DFT results

HSEsol gives PbMg15Te8S8 [C2, monoclinic] a unit-cell volume of 1768 Å³ and a number of atoms in the cell of 64.